Computed values

According to GGA-PBEsol, Hf4GeSi (space group I422) has a cell volume V of 222.7 Å³ and a number of atoms in the cell of 12.
At the HSE level, AgTl5 (space group I4/mcm) shows a cell volume V of 700.0 Å³ and a number of atoms in the cell of 24.